Crystal	Space group	Case	measured	Functional	Remark	Result
Ca2Nb2O7	Fd-3m	-	Ca2Nb2O7 (phase not stated): band gap = 4.3 eV (powder)	AM05	-	calculated largest E_g near the Fermi energy 1.575 eV; calculated energy gap between occupied and unoccupied states 1.575 eV
Pb6SSe2Te3	P3m1, trigonal	In on the Pb site (InPb) (site 1 of 6), 1/18 substitution	-	DFT-HSE06	-	calculated largest E_g near the Fermi energy 0.287 eV; calculated energy gap between occupied and unoccupied states 0.225 eV; total spin moment per cell 1 Bohr magnetons; maximum site-projected spin moment 0.268 Bohr magnetons
Zr3GeO8	I-42m, tetragonal	Hf on the Zr site (HfZr) (8-fold site), 1/6 substitution	-	DFT-PBEsol	-	calculated largest E_g near the Fermi energy 4.057 eV; calculated energy gap between occupied and unoccupied states 4.057 eV
Co5Ba5O14	P-3m1, trigonal	Hf on the Ba site (HfBa) (6-fold site), 1/5 substitution	-	HISS	-	calculated largest E_g near the Fermi energy 3.220 eV; calculated energy gap between occupied and unoccupied states 3.220 eV; total spin moment per cell 9 Bohr magnetons; maximum site-projected spin moment 3.022 Bohr magnetons
Zn3BPO7	Cm, monoclinic	Fe on the Zn site (FeZn) (site 1 of 3), 1/12 substitution	-	DFT-PBEsol	doubtful: two programs disagree under PBEsol	calculated largest E_g near the Fermi energy 1.279 eV
Sn2As2Te5	P-3m1, trigonal	P on the As site (PAs), P doping level: 25%	-	DFT-HSE06	-	calculated largest E_g near the Fermi energy 0.238 eV; calculated energy gap between occupied and unoccupied states 0.238 eV
InSbGeTe4	R3m	neutral Sb vacancy, 28-atom cell	-	DFT-HSE06	-	calculated largest E_g near the Fermi energy 0.497 eV; calculated energy gap between occupied and unoccupied states 0.000 eV
MnBa2S3	Pnma, orthorhombic	-	-	mBEEF	not the ground state	calculated largest E_g near the Fermi energy 2.076 eV; calculated energy gap between occupied and unoccupied states 2.076 eV